Simulation summary

Ba2Cu2US5 (space group C2/m)
functional: r2SCAN
site-projected magnetic moment of U: 1.93 μB

Fr2PuF6 (space group P-3m1)
functional: r2SCAN
site-projected magnetic moment of Pu: 3.51 μB

Li2PaMoO6 (space group P-1)
functional: r2SCAN
site-projected magnetic moment of Pa: 0.06 μB
site-projected magnetic moment of Mo: 0.48 μB

Mg2IrPt9 (space group P4/mmm)
functional: r2SCAN
site-projected magnetic moment of Ir: 0.82 μB

V2Co3Pt3 (space group Pmmm)
functional: r2SCAN
site-projected magnetic moment of V: -1.70 μB

Cr2Co3Zn (space group P4/mmm)
functional: r2SCAN
site-projected magnetic moment of Cr: 1.34 μB
site-projected magnetic moment of Zn: -0.05 μB

V4SiTe8 (space group F-43m)
functional: r2SCAN+rVV10
site-projected magnetic moment of V: 2.01 μB
site-projected magnetic moment of Si: 0.05 μB

CuMn3O8 (space group R-3m)
functional: r2SCAN+U+rVV10
site-projected magnetic moment of Cu: -0.46 μB
site-projected magnetic moment of Mn: 2.67 μB

CrCo2Ir (space group Ama2)
functional: r2SCAN
site-projected magnetic moment of Cr: -2.67 μB
site-projected magnetic moment of Ir: 0.48 μB

EuB2H6 (space group C2/m)
functional: r2SCAN
site-projected magnetic moment of Eu: 6.76 μB

Rb3CeSc2Se6 (space group C2/m)
functional: r2SCAN+rVV10
site-projected magnetic moment of Ce: 1.01 μB

K3Sc3UTe8 (space group R-3m)
functional: r2SCAN+rVV10
site-projected magnetic moment of U: 2.23 μB

FeRh12Pt3 (space group P4/mmm)
functional: r2SCAN
site-projected magnetic moment of Fe: 3.37 μB

Cs2Cu3FeF12 (space group C2/m)
functional: r2SCAN+U
site-projected magnetic moment of Fe: 4.02 μB

NiPt6Cu (space group C2/m)
functional: r2SCAN
site-projected magnetic moment of Ni: 1.04 μB

NaSr2PuO6 (space group P2_1/c)
functional: r2SCAN
site-projected magnetic moment of Pu: 1.15 μB